First-principles data

According to r²SCAN + SOC, n-type carriers in cubic Zn4OS3 (#215) has a max. power factor/τ (Seebeck magnitude ≥ 100 μV/K, T = 600 K) of 4.9 ×10¹⁰ W/(m K² s) and a max. power factor/τ (Seebeck magnitude ≥ 100 μV/K, T = 900 K) of 9.8 ×10¹⁰ W/(m K² s). According to DFT (r2SCAN), KZn(CO3)F (P-6c2) has a powder SHG coefficient of 0.69 pm/V, a maximum second-order NLO coefficient d for co-polarized fundamental and SH waves of 0.99 pm/V and a Miller's delta of 0.215 pm/V. According to hybrid DFT (HSE06), the tin–vacancy complex (Sn_Ga–V_Zn) in monoclinic InGaZnO4 (#10) (ordered arrangement of the alloy atoms) (remark: the host may rearrange around Sn_Ga–v_Zn(+2); a lower state of Sn_Ga–v_Zn(+2) may be missing) has a metastable double donor level (+/2+) above E_v of 1.02 eV and a metastable double donor level (+/2+) below E_c of 1.96 eV. At the r²SCAN+rVV10 level, monoclinic Rb2NbI4Br2 (#12) shows a hole effective mass along the b axis of 6.5 mₑ and a hole effective mass m_h* normal to the (001) plane of 7.0 mₑ. According to DFT (r2SCAN), the (111) surface of Mn2Fe5Al (P4/mmm) has a γ_surf of 2.33 J m-2. According to DFT (r2SCAN), tetragonal BaPd8As4 (#87) has a free-carrier plasma frequency of 3.17 eV, a square root of the mean-square Fermi velocity of 4.16 ×10⁵ m/s, a ρ_0λ product of 22.6 ×10⁻¹⁶ Ω m², a lowest Drude plasma frequency of 3.14 eV, a largest intraband plasma frequency of 3.19 eV and a ρλ product along the best axis of 22.4 ×10⁻¹⁶ Ω m². According to DFT (PBEsol), V3Mn (Cmmm) has a bulk modulus B of 223 GPa. Measurements on Pt3Si (α, low-temperature, GePt3 type, C2/m) find a density of 17.56 g/cm³. At the DFT (r2SCAN) level, Pt3Si (P4/mbm) shows a rigidity modulus of 75.9 GPa, a tensile modulus of 206 GPa, a Poisson's ratio ν of 0.36, a theoretical density of 17.3 g/cm^3, a bulk modulus (K) of 236 GPa and a universal anisotropy index A^U of 0.36. At the DFT (r2SCAN) level, trigonal Mg3Ag2Zn2P4 (#164) shows a n(Ag 4d) per atom summed over filled states of 9.8, a DOS-weighted average of E − E_F over occupied Ag 4d states of -6.23 eV, a n(Zn 3d) per atom summed over filled states of 10, a DOS-weighted average of E − E_F over occupied Zn 3d states of -8.50 eV, a n(P 3p) per atom summed over filled states of 4.7 and a DOS-weighted average of E − E_F over occupied P 3p states of -3.98 eV. At the r²SCAN+U level, triclinic ZnCrP2O7 (#2) shows a root mean square displacement (RMSD) of P along the crystallographic a axis at 298 K of 0.071 Å, an rms displacement of P along the b axis at 298 K of 0.063 Å, a r.m.s. amplitude of thermal vibration of P along the c-axis at T = 298 K of 0.072 Å, a root mean square displacement (RMSD) of O along the crystallographic a axis at 298 K of 0.094 Å, an rms displacement of O along the b axis at 298 K of 0.089 Å and a r.m.s. amplitude of thermal vibration of O along the c-axis at T = 298 K of 0.101 Å. According to r²SCAN+rVV10, trigonal TlTbMgBr6 (#163) has a density-of-states mass of conduction electrons of 1.1 mₑ, a CB effective density of states at room temperature of 2.7e+19 cm⁻³, a gap to the next-higher conduction band of 0.03 eV, a m_h of 0.87 mₑ, an effective hole mass for density of states calculations of 0.83 mₑ and an effective density of states in the valence band at room temperature of 1.9e+19 cm⁻³. At the r²SCAN+rVV10 shifted to the HSE06 gap level, triclinic Cd(CH4N2S)2(SCN)2·2H2O (#2) shows a direct optical absorption onset E_onset at 1 μm⁻¹ of 4.86 eV, a computed absorption onset energy minus bandgap of 0.13 eV, a direct optical absorption onset E_onset at 10 μm⁻¹ of 5.25 eV, an α at 589 nm (direct transitions only) of 0.00 per μm and an ideal solar cell efficiency for a 0.5 μm thick absorber with direct absorption only of 0.0 %.